crystal  space group  theory  result
Hg2SSe  P3m1  PBE+D3(BJ)  unit cell volume 335.6 Å³; number of formula units Z 3; volume per atom 27.97 Å³
CaAu2In intermetallic  #225  r2SCAN+rVV10  unit-cell volume (Z = 4) 333.6 Å³; volume per atom 20.85 Å³
Pb4S2SeTe  I-4m2  MS-B86bl  volume of the conventional unit cell 474.8 Å³; number of atoms in the cell 16
PdCuZnAl intermetallic  #99  r2SCAN+D3(BJ)  unit cell volume 52.52 Å³; number of formula units Z 1